compound, space group, theory, result
BiMn2O6, "P-31m, no. 162", HSE06, unit-cell volume 197.8 Å³; number of formula units Z 2
TaW2Mo2C5, "P-6m2, no. 187", r²SCAN, unit-cell volume (Z = 2) 211.6 Å³; volume per atom 10.58 Å³
matlockite-type bismuthyl iodide, -, r2SCAN+D4, unit-cell volume 149.3 Å³; number of atoms in the cell 6; volume per atom 24.88 Å³
BeCd3ZnTe5, "R3m, no. 160", SOGGA, "unit-cell volume (hexagonal axes, 30 atoms) 902.4 Å³; volume per atom 30.08 Å³"